Calculated properties

Calculations on LiCa2PuO6 (P21/c) with HSE06 yield a calculated E_g^dir of 3.33 eV.
Calculations on Sr2H3I (P-3m1) with HSE06 yield a calculated E_g^dir of 3.59 eV, a calculated band gap with SOC of 3.00 eV and a calculated minimum vertical band gap in the presence of SOC of 3.59 eV.
Calculations on antimony thiophosphate (P2_1/m) with r²SCAN+rVV10 yield a calculated E_g^dir of 1.67 eV and a calculated band gap with SOC of 1.44 eV.
With HSE06, we obtain for C8H14Cl2Cu2N4S2 (P2_1/c) a calculated E_g^dir of 2.59 eV and a calculated band gap with SOC of 2.57 eV.
Calculations on K2LiAgTe2 (Ibam) with r²SCAN+rVV10 yield a calculated E_g^dir of 2.04 eV and a calculated band gap with SOC of 1.86 eV.
With r²SCAN+rVV10, we obtain for Tl3CrS3 (P2_1/m) a calculated E_g^dir of 0.90 eV and a calculated band gap with SOC of 0.42 eV.
With HSE06, we obtain for CdBeS2 (I-42d) a calculated E_g^dir of 3.55 eV, a calculated band gap with SOC of 3.54 eV, a ρ_calc of 4.06 g/cm³ and an energy relative to the most stable decomposition products of 45 meV atom⁻¹.
With r2SCAN, we obtain for BaAu2GeS4 (C2221) a calculated E_g^dir of 1.50 eV and a calculated band gap with SOC of 1.18 eV.